First-principles data

HSE06 hybrid DFT predicts that LaTaO4 [I41/a] has a calculated lowest direct band-gap energy E_dir of 6.529 eV.
optB88-vdW gives CaLaAu4 [Imm2] (remark: doubtful: it includes the strain energy of another functional's geometry) a formation energy of -0.8 eV atom⁻¹.